{"compound": "NaTl2PuI6", "space_group": "R3", "method": "r2SCAN+U", "number of electrons in occupied 5p states per I atom": 5.3, "occupied I 5p band center relative to the valence band maximum [eV]": -1.34}
{"compound": "CeMnON", "space_group": "Pmc2_1", "method": "DFT-r2SCAN", "number of electrons in occupied 5d states per Ce atom": 1.5, "occupied Ce 5d band center relative to the valence band maximum [eV]": -4.16, "number of electrons in occupied 4f states per Ce atom": 1.2, "occupied Ce 4f band center relative to the valence band maximum [eV]": -0.57, "number of electrons in occupied 3d states per Mn atom": 5.3, "occupied Mn 3d band center relative to the valence band maximum [eV]": -3.22}
{"compound": "La2PdCuAs2O2", "space_group": "P-4m2", "method": "DFT-r2SCAN", "number of electrons in occupied 5d states per La atom": 1.4, "band center ε_5d − EF of occupied La states [eV]": -4.00, "number of electrons in occupied 4f states per La atom": 0.2, "band center ε_4f − EF of occupied La states [eV]": -3.05, "number of electrons in occupied 4d states per Pd atom": 9.2, "band center ε_4d − EF of occupied Pd states [eV]": -3.79}
{"compound": "CeCu2Zn3", "space_group": "P6/mmm", "method": "DFT-r2SCAN", "number of electrons in occupied 5d states per Ce atom": 3.0, "band center ε_5d − EF of occupied Ce states [eV]": -2.10, "number of electrons in occupied 4f states per Ce atom": 1.1, "band center ε_4f − EF of occupied Ce states [eV]": -0.35, "number of electrons in occupied 3d states per Cu atom": 9.7, "band center ε_3d − EF of occupied Cu states [eV]": -3.23}